DFT results

vdW-DF3-opt2 predicts that SrNi2Pb2 (I4/mmm) has a conventional cell volume of 229.9 Å³, a number of formula units Z of 2 and a volume per atom of 22.99 Å³.